{"compound": "orthorhombic NaAgO", "space_group": "Cmme", "method": "PBEsol", "cell volume V (12 atoms) [Å³]": 181.6}
{"compound": "KSnAs", "space_group": "P63mc", "method": "r2SCAN+rVV10", "volume of the unit cell (6 atoms) [Å³]": 185.9}
{"compound": "cubic Cu6PbWS8", "space_group": "F-43m", "method": "r2SCAN", "unit cell volume [Å³]": 1293, "number of atoms in the cell": 64}
{"compound": "tetragonal Au7Cu", "space_group": "I4/mmm", "method": "HISS", "volume of the conventional unit cell (16 atoms) [Å³]": 270.3}